rhombohedral Ca4Ag3Bi (space group R-3m); DFT-r2SCAN; cell volume per atom: 26.8 Å3/atom
orthorhombic CdGaON (space group Pca21); DFT-r2SCAN; cell volume per atom: 13.4 Å3/atom